| Crystal | Space group | Theory | Remark | Result |
|---|---|---|---|---|
| GeInSbSe4 | I-4m2 | PET-OMat-S (machine-learned potential) | - | unit cell volume (14 atoms) 364.3 Å³ |
| Cs4SnPb3Br12 | Im-3m | DFT-PBEsol | - | conventional cell volume (Z = 2) 1596 Å³ |
| Ti3Rh3Ni2B | P-62m | MACE-MPA-0 (machine-learned potential) | - | unit-cell volume 116.0 Å³; number of formula units Z 1 |
| YB6 | Pm-3m | PET-OMAD-S (machine-learned potential) | - | conventional cell volume 67.69 Å³; number of atoms in the cell 7 |
| In4SeS5 | Pmmn | r²SCAN+rVV10 | - | unit-cell volume (20 atoms) 486.2 Å³; volume per atom 24.31 Å³ |
| NaAlSeS | Cc | DFT (r2SCAN) | - | cell volume V (Z = 4) 388.2 Å³ |
| BeSiAs2 | P2_1 | hybrid DFT (HSE06) | - | volume of the unit cell (24 atoms) 452.6 Å³; volume per atom 18.86 Å³ |
| BiTa2S7 | P2_1/m | r²SCAN+rVV10 | - | unit-cell volume (20 atoms) 441.4 Å³; volume per atom 22.07 Å³ |
| C7H5AlCl2O2 | P-1 | r²SCAN+rVV10 | - | volume of the unit cell (34 atoms) 438.6 Å³ |
| Pb4SnS3Se2 | Imm2 | hybrid DFT (HSE06) | - | conventional cell volume 546.5 Å³; number of atoms in the cell 20 |
| NaC6 | Pmmm | DFT (r2SCAN) | - | unit-cell volume (14 atoms) 149.1 Å³ |
| In2GaSb3 | P3m1 | WC | - | cell volume V 194.2 Å³; number of atoms in the cell 6 |
| W2O5Cl2 | C2/m | r²SCAN+D4 | - | cell volume 320.9 Å³; number of atoms in the cell 18 |
| BaPbTi2O6 | P4mm | MACE-MPA-0 (machine-learned potential) | - | unit cell volume 133.5 Å³; number of formula units Z 1 |
| Ru9Hg3B2C | P-3m1 | SevenNet-0 (machine-learned potential) | doubtful: it relaxed to a cell whose proportions differ from the given one's by over 8% | conventional cell volume 213.0 Å³; number of formula units Z 1 |
| ZrS3 | P2_1/m | rev-vdW-DF2 | - | unit cell volume 166.3 Å³; number of formula units Z 2 |
| PbSe2 | I4/mcm | ωB97X | - | cell volume V 340.8 Å³; number of atoms in the cell 12; volume per atom 28.40 Å³ |
| AuSnSb2 | Cmmm | DFT-PBEsol | - | unit cell volume 201.8 Å³; number of formula units Z 2; volume per atom 25.22 Å³ |
| B1 YbAs | - | DFT (r2SCAN) | - | cell volume V 195.0 Å³; number of formula units Z 4; volume per atom 24.38 Å³ |
| La3Ir3Si2 | Pnma | DFT (r2SCAN) | - | cell volume V 693.8 Å³; number of formula units Z 4 |
| Cd2Hg2SSe3 | Pm | r²SCAN-L | - | unit-cell volume (8 atoms) 231.2 Å³ |
| cubic perovskite SrTiO3 | - | r²SCAN+U+rVV10 | - | unit cell volume 59.35 Å³; number of atoms in the cell 5; volume per atom 11.87 Å³ |
| Sn2SSe3 | Pmn2_1 | rev-vdW-DF2 | - | unit cell volume 313.9 Å³; number of formula units Z 2 |
| Sc3Zr3N2S4 | P3m1 | DFT (r2SCAN) | - | cell volume V 187.1 Å³; number of formula units Z 1 |
| K2Na3SiP3 | Pnma | r²SCAN+rVV10 | - | conventional cell volume (36 atoms) 897.8 Å³ |
| cubic BAs | F-43m | GFN1-xTB (tight binding) | - | volume of the unit cell (8 atoms) 104.5 Å³; volume per atom 13.06 Å³ |
| LuThAsTe2 | Cmcm | DFT (r2SCAN) | - | unit cell volume (Z = 4) 599.0 Å³; volume per atom 29.95 Å³ |
| TiSiS4 | P2 | LDA+U | - | volume of the unit cell 525.5 Å³; number of atoms in the cell 18; volume per atom 29.19 Å³ |
| PrEuTiO4 | P4/nmm | r²SCAN+U | - | unit-cell volume (14 atoms) 255.5 Å³ |
| karrooite (MgTi2O5) | - | r²SCAN+rVV10 | - | cell volume 360.0 Å³; number of atoms in the cell 32; volume per atom 11.25 Å³ |
| VAu6Ni | P4/mmm | DFT-PBEsol | - | cell volume V (8 atoms) 129.6 Å³ |
| GeP | P-3m1 | MACE-MPA-0+D3(BJ) (machine-learned potential) | - | conventional cell volume 79.78 Å³; number of formula units Z 2; volume per atom 19.95 Å³ |